gallium selenite [No. 176]
functional: r2SCAN
remark: without LO-TO splitting
highest zone-center phonon: 840 cm-1

HgGaCl [P-1]
functional: r2SCAN+rVV10
cohesive energy: 2.20 eV/atom
density: 6.28 g/cm³
formation energy with spin-orbit coupling: -0.513 eV/atom